{"formula": "LaPd4Si12 (lanthanum palladium silicide)", "sg": "Im-3", "xc": "DFT-r2SCAN", "La 5d orbital occupancy per atom": 2.2, "occupied La 5d band center relative to the Fermi level [eV]": -2.95, "La 4f orbital occupancy per atom": 0.2, "occupied La 4f band center relative to the Fermi level [eV]": -1.42, "Pd 4d orbital occupancy per atom": 9.2, "occupied Pd 4d band center relative to the Fermi level [eV]": -4.23}